First-principles data

According to r2SCAN shifted to the HSE06 gap, monoclinic KHg(SCN)3 (P21/m) has a refractive index at long wavelengths of 1.94, an electronic permittivity of 3.76, a refractive index at 589 nm of 2.02, a birefringence at long wavelengths of 0.397, a birefringence at 589 nm of 0.446 and a Abbe number of 15. As measured, KHg(SCN)3 (phase not stated) has a refractive index of 1.843 (at 589 nm, middle principal value). According to r2SCAN shifted to the HSE06 gap, rhombohedral Rb2Zn3RuF12 (R-3m) has a refractive index at long wavelengths of 1.51, an electronic permittivity of 2.27, a refractive index at 589 nm of 1.53, a birefringence at long wavelengths of 0.002, a birefringence at 589 nm of 0.007 and an onset of direct absorption at 1 per μm of 2.64 eV. At the r2SCAN shifted to the HSE06 gap level, hexagonal tungsten trioxide (P63/mcm) shows a refractive index at long wavelengths of 2.20, an electronic permittivity of 4.86, a refractive index at 589 nm of 2.32, a birefringence at long wavelengths of 0.117, a birefringence at 589 nm of 0.169 and an onset of direct absorption at 1 per μm of 3.46 eV. As measured, WO3 (P21/c) has a refractive index of 2.5 (single crystal, 298 K, mean of principal indices, modified Chaulnes method), an electronic permittivity of 5 (300 K) and a size of the birefringence of 0.42 (single crystal, 298 K, maximum birefringence, modified Chaulnes method). According to r2SCAN+U+rVV10 shifted to the HSE06 gap, trigonal CsMo3I3Cl4 (P-31c) has a refractive index at long wavelengths of 2.24, an electronic permittivity of 5.00, a refractive index at 589 nm of 2.38, a birefringence at long wavelengths of 0.026, a birefringence at 589 nm of 0.032 and a Abbe number of 11. At the r2SCAN+rVV10 shifted to the HSE06 gap level, Cs2CaYbSb2 (P-4m2) shows a refractive index at long wavelengths of 2.30, an electronic permittivity of 5.30, a refractive index at 589 nm of 2.62, a birefringence at long wavelengths of 0.013, a birefringence at 589 nm of 0.019 and an onset of direct absorption at 1 per μm of 2.19 eV. According to r2SCAN shifted to the HSE06 gap, EuF3 (P-3m1) has a refractive index at long wavelengths of 1.50, an electronic permittivity of 2.24, a refractive index at 589 nm of 1.51, a birefringence at long wavelengths of 0.052, a birefringence at 589 nm of 0.059 and a Abbe number of 67. Experimentally, EuF3 (Pnma) has a refractive index of 1.59 (at 589 nm). According to r2SCAN+rVV10 shifted to the HSE06 gap, CsGdS4 (P4/nbm) has a refractive index at long wavelengths of 2.34, an electronic permittivity of 5.46, a refractive index at 589 nm of 2.47, a birefringence at long wavelengths of 0.285, a birefringence at 589 nm of 0.343 and an onset of direct absorption at 1 per μm of 2.90 eV. At the r2SCAN+rVV10 shifted to the HSE06 gap level, monoclinic Ca3CdBr6Cl2 (C2/m) shows a refractive index at long wavelengths of 1.81, an electronic permittivity of 3.28, a refractive index at 589 nm of 1.85, a birefringence at long wavelengths of 0.027, a birefringence at 589 nm of 0.029 and a Abbe number of 32. According to r2SCAN shifted to the HSE06 gap, LaVS3 (Pnma) has a refractive index at long wavelengths of 3.22, an electronic permittivity of 10.3, a refractive index at 589 nm of 2.62, a birefringence at long wavelengths of 0.236, a birefringence at 589 nm of 0.934 and an onset of direct absorption at 1 per μm of 1.05 eV. According to r2SCAN+rVV10 shifted to the HSE06 gap, triclinic KH2ICl8 (P-1) has a refractive index at long wavelengths of 2.08, an electronic permittivity of 4.35, a refractive index at 589 nm of 2.30, a birefringence at long wavelengths of 0.103, a birefringence at 589 nm of 0.210 and a Abbe number of 4.5. According to r2SCAN+rVV10 shifted to the HSE06 gap, monoclinic Rb2BaSrCl6 (P21/c) has a refractive index at long wavelengths of 1.60, an electronic permittivity of 2.56, a refractive index at 589 nm of 1.62, a birefringence at long wavelengths of 0.006, a birefringence at 589 nm of 0.006 and a Abbe number of 47. According to r2SCAN shifted to the HSE06 gap, LiY2AgS4 (P2/m) has a refractive index at long wavelengths of 2.41, an electronic permittivity of 5.82, a refractive index at 589 nm of 2.54, a birefringence at long wavelengths of 0.086, a birefringence at 589 nm of 0.111 and a Abbe number of 14.